1. Zr in Fm-3m: SevenNet-0 (machine-learned potential) cell volume 93.90 Å³, number of atoms in the cell 4
2. In3Y4BN8 in P3m1: r2SCAN meta-GGA cell volume (Z = 1) 255.6 Å³
3. Mg2Zr4O in C2/m: r2SCAN meta-GGA cell volume (14 atoms) 277.5 Å³
4. PdTe in Cmcm: PET-OMAD-S (machine-learned potential) cell volume (8 atoms) 176.8 Å³, volume per atom 22.10 Å³